Calculated properties

TlMgMnTe3 (P2_1/m)
functional: r2SCAN+rVV10
mean atoms-in-molecules (AIM) charge on Tl: 0.50 e
mean atoms-in-molecules (AIM) charge on Mg: 1.60 e
mean atoms-in-molecules (AIM) charge on Mn: 0.93 e
mean atoms-in-molecules (AIM) charge on Te: -1.01 e